Computed values

We ran DFT-r2SCAN on Ac₂CN₂S₂ (C2/m) and found that its unit cell volume is 311.9 Å³ and its number of formula units Z is 2. When Ni₉CaLi₂ (R-3m) is calculated with DFT-r2SCAN, the unit cell volume (hexagonal axes) is 461.2 Å³ and the number of atoms in the cell is 36. When Si2ON2 (Imm2) is calculated with DFT-r2SCAN, the unit cell volume (Z = 2) is 119.6 Å³ and the volume per atom is 11.96 Å³. When AlIn₂Sb₂As (I-4m2) is calculated with DFT-r2SCAN, the unit cell volume is 371.8 Å³, the number of atoms in the cell is 12 and the volume per atom is 30.99 Å³.